nickel dinitrate (#205) / r²SCAN+U / cell volume: 406.8 Å³ / number of atoms in the cell: 36 / volume per atom: 11.30 Å³
ZrCu4Mg (F-43m) / LDA / unit-cell volume: 326.5 Å³ / number of formula units Z: 4 / volume per atom: 13.60 Å³
Ge7Si (#12) / PET-OMAD-S (machine-learned potential) / unit cell volume: 716.0 Å³ / number of formula units Z: 4 / volume per atom: 22.37 Å³
Y2C2HCl (#12) / r²SCAN+rVV10 / volume of the unit cell: 782.4 Å³ / number of atoms in the cell: 48
Rb4In2S5 (#5) / r²SCAN / volume of the unit cell: 1456 Å³ / number of formula units Z: 4 / volume per atom: 33.09 Å³
MgAl2O4 (Imma) / r²SCAN / unit-cell volume (28 atoms): 259.6 Å³
CaYPd5AsP (#99) / MACE-MPA-0 (machine-learned potential) / unit cell volume (9 atoms): 158.0 Å³
MgCdSi2Sb2P2 (#5) / PET-OMat-S (machine-learned potential) / volume of the conventional unit cell: 412.2 Å³ / number of formula units Z: 2
Ga2NAs (#31) / GGA-PBEsol / cell volume (Z = 2): 129.5 Å³
Ta4CrC5 (#166) / GGA-PBEsol / unit cell volume (hexagonal axes): 314.8 Å³ / number of formula units Z: 3
Nd2Cu9Mn3As7 (Pm) / GGA-PBE / cell volume: 340.0 Å³ / number of atoms in the cell: 21
Hf2Ru3Ni (R-3m) / r²SCAN / unit cell volume (hexagonal axes): 278.2 Å³ / number of formula units Z: 3 / volume per atom: 15.46 Å³
Na3ZnF6 (#12) / GGA-PBEsol / unit cell volume: 255.7 Å³ / number of formula units Z: 2
ReB2-type ruthenium diboride / SevenNet-l3i5 (machine-learned potential) / volume of the conventional unit cell: 53.90 Å³ / number of atoms in the cell: 6
WRh3 (#194) / HSE / volume of the conventional unit cell (Z = 2): 110.6 Å³
hexagonal Na3Sb (P63/mmc) / r²SCAN / unit cell volume (8 atoms): 233.2 Å³ / volume per atom: 29.15 Å³
Ga2SeS (#160) / MACE-MPA-0+D3(BJ) (machine-learned potential) / volume of the unit cell (hexagonal axes): 281.9 Å³ / number of formula units Z: 3
BaAs2Te4 (#166) / r²SCAN+rVV10 / volume of the conventional unit cell (hexagonal axes, 21 atoms): 666.7 Å³ / volume per atom: 31.75 Å³
PdAg4Au5 (#2) / r²SCAN / cell volume (Z = 1): 171.1 Å³
hcp cobalt metal (#194) / LDA / volume of the conventional unit cell: 20.02 Å³ / number of atoms in the cell: 2
NbN (I41md) / GGA-PBE / conventional cell volume (8 atoms): 87.50 Å³
Pt3Te2Se (R32) / mBEEF / volume of the conventional unit cell (hexagonal axes, 36 atoms): 722.1 Å³
La4ZnAs4O (#215) / SevenNet-l3i5+D3(BJ) (machine-learned potential) / unit cell volume (10 atoms): 247.0 Å³ / volume per atom: 24.70 Å³
LaScInBiO6 (#6) / GGA-PBEsol / volume of the conventional unit cell: 146.1 Å³ / number of atoms in the cell: 10